Simulation summary

1. rhombohedral ordered Zr<sub>0.5</sub>Ti<sub>0.5</sub>C in R-3m: r2SCAN resistivity at 300 K of a square wire 8 nm wide in r2SCAN 45.5 μΩ cm